[r²SCAN + spin-orbit coupling] BaYAuTeSe2 (Cmcm) (remark: The undoped crystal's own electrons and holes change the coefficient by 10 μV/K or more up to 10¹⁸ per cm³ at 900 K, and the second set's often at heavier doping and lower temperature too. Those values hang on the gap, and on giving electrons and holes the same relaxation time. r2SCAN usually makes a gap too narrow. HSE06 gives these bands a gap of 1.43 eV): S (undoped, 600 K) = 172 uV/K, S (undoped, 900 K) = 78 uV/K
[SCAN+rVV10] Sr2FeCuO4 (Amm2), superlattice with 1/1 periodicity: magnetic moment = 0.54 μ_B/atom
[r²SCAN+rVV10] Cu3TiTe3Se (R3m): asymmetry parameter of the electric field gradient at Te = 0.36, principal EFG component V_zz at the Se site = -12.1 ×10²¹ V/m², asymmetry parameter of the electric field gradient at Se = 0.00
[r²SCAN] RhPdSi (F-43m): CIELAB lightness L* = 80, a* value = -4, CIELAB b* (+ yellow, − blue) = 11, C* value in CIELAB color space = 12